First-principles data

Calculations on AuAlGeSe₄ in I4̄ with LDA yield an energy of formation of -0.34 eV/atom.